Simulation summary

Formula, Symmetry, System, Functional, Remark, Result
amorphous-SiO₂/mostly crystalline HfO₂ interface with an oxide layer of Tb and W in a 50:50 ratio, -, -, r²SCAN with HSE06's opening, a learned potential made the glass; 4f levels left out, calculated slab gap 4.065 eV
V₉Nb₂, "C2/m, no. 12", -, PET-OMAD-S (machine-learned potential), -, volume 13.8 Å³/atom
Sc₅Zr₄N₁₀(001) surface, "C2/m, no. 12", "outermost layer a half layer of N, subsurface ZrN", DFT (r2SCAN), -, surface energy 1.83 J/m2
SrGe₂B₂O₈, "Pnma, no. 62", 600 K, DFT (r2SCAN), -, lattice thermal conductivity within one 100 nm grain (a) 1.7 W/(m K); lattice thermal conductivity within one 100 nm grain (b) 2.0 W/(m K); lattice thermal conductivity within one 100 nm grain (c) 1.6 W/(m K)